AlLiSiS$_{4}$ (P222) was studied in r²SCAN, where its net magnetic moment equals 0.00 μB per formula unit.
Within HSE12s, Mn$_{2}$YGeSi (I4mm) (remark: other calculations of this phase find no net moment) is found to have a total magnetic moment per formula unit of 8.09 μB.
Within r2SCAN+rVV10, SnUTl$_{2}$S$_{4}$ (P2/m) is found to have a net magnetisation of 0.00 μB per formula unit.
NaNi2BiO4 (P4/nmm) was studied in r²SCAN, where its total spin moment equals 0.00 μB per formula unit.
InZn$_{2}$CdPt$_{4}$Ba$_{4}$ (P222) was studied in r²SCAN, where its magnetic moment equals 0.00 μB per formula unit.
Within GGA-PBE, rock salt scandium monosulfide (Fm$\bar{3}$m) is found to have a net magnetic moment of 0.00 μB/formula unit.
TlZn$_{4}$KSb$_{4}$ (I4) was studied in r²SCAN, where its magnetic moment per formula unit equals 0.00 μB.
IrOsRe$_{2}$ (Pmm2) was studied in r²SCAN, where its magnetic moment equals 0.00 μB/formula unit.
AlGa$_{2}$N$_{3}$ (Cmc2$_{1}$) was studied in r²SCAN, where its net moment per formula unit equals 0.00 μB.
MgCu$_{2}$O$_{4}$ (Imma) was studied in r2SCAN+U, where its magnetic moment equals 3.94 μB per formula unit.
Within r²SCAN, Ba7Ga10 (R-3m) is found to have a total spin moment of 0.75 μB per formula unit.
NiCoFeTi (Pmm2) was studied in r²SCAN (remark: doubtful; another spin order may be lower), where its net magnetic moment equals 3.71 μB per formula unit.
GaNbIr$_{2}$ (P4/nmm) was studied in r²SCAN, where its total magnetic moment equals 0.00 μB per formula unit.
Within r²SCAN, Ag$_{2}$ClF$_{2}$ (Fddd) is found to have a net moment of 0.00 μB/formula unit.
Zn$_{9}$Ni$_{2}$Sc$_{3}$ (Immm) was studied in r²SCAN, where its net moment equals 0.00 μB/formula unit.
Within r²SCAN, Ba2SmMgN3 (P-1) (remark: 4f moments left out) is found to have a net magnetic moment of 0.00 μB/formula unit.